r2SCAN meta-GGA run on non-crystalline Si-Al-O (cation ratio Si:Al = 61:39) (remark: a learned potential made the glass) finished: ΔEf = -2.966 eV per atom
r2SCAN meta-GGA run on non-crystalline Si-La-O (cation ratio Si:La = 71:29) (remark: a learned potential made the glass) finished: ΔEf = -3.153 eV per atom
r2SCAN+D3 run on non-crystalline germanium-antimony-selenium-sulfur (33 at.% Ge, 13 at.% Sb, 11.9 at.% Se and 42.1 at.% S) (remark: a learned potential made the glass) finished: ΔEf = -0.188 eV per atom
r2SCAN meta-GGA run on non-crystalline Si-Al-Ti-O (cation ratio Si:Al:Ti = 50.5:40.5:9) (remark: a learned potential made the glass) finished: ΔEf = -2.982 eV per atom